Calculated properties

We ran DFT-r2SCAN on Nb2Ga3Al4 in C2/m and found that its perceptual lightness L* is 79, its CIE 1976 a* coordinate is -1, its b* coordinate in CIELAB colour space is -1 and its chroma in the CIE L*a*b* colour space is 1.
We ran DFT-r2SCAN on Hf8C2N3 in C2/m and found that its mass density is 13.10 g/cm^3, its decomposition energy ΔEd (compound minus competing phases) is 90 meV atom⁻¹, its cohesive energy is 7.40 eV per atom and its DOS at EF is 0.37 per eV per atom.
We ran vdW-DF3-opt1 on PtAg5 in P4/mmm and found that its mean density of states in a window of roughly ±0.4 eV centred on EF is 0.363 states/eV per atom.
When vanadium incorporated on the Nb sublattice in K2NbSnO6 in Fm-3m (1/4 substitution) is calculated with DFT-r2SCAN, the mean density of states in a window of roughly ±0.4 eV centred on EF is 0.376 states/eV per atom, the spin polarization near the Fermi level is -56.24 %, the total spin moment per cell is 3.945 μ_B and the largest atomic spin magnetic moment is 0.308 μ_B.
When AgVCl5 in C2/c is calculated with r²SCAN+U+rVV10, the magnetization is 0.057 T.
We ran r²SCAN+rVV10 on Ca3Bi4 in Cmcm and found that its formation energy from the elements is -0.76 eV per atom.
We ran DFT-HSE06 on CdY2Ag in P4/mmm (+2.4% biaxial strain in the (001) plane) (remark: doubtful) and found that its strain energy is 10.53 meV atom⁻¹.
We ran r²SCAN+rVV10 on YScBiTe in R3m and found that its density of states at the Fermi level is 0.37 per eV per atom.